Calculated properties

compound & space group & functional & electron occupation of the 3d subshell per titanium atom & centroid of the occupied Ti 3d PDOS (EF = 0) [eV] & electron occupation of the 4d subshell per niobium atom & centroid of the occupied Nb 4d PDOS (EF = 0) [eV] & electron occupation of the 3d subshell per manganese atom & centroid of the occupied Mn 3d PDOS (EF = 0) [eV] \\
\hline
Ti4NbMn & C2/m, #12 & DFT-r2SCAN & 2.9 & -1.46 & 4.5 & -1.81 & 6.0 & -1.42 \\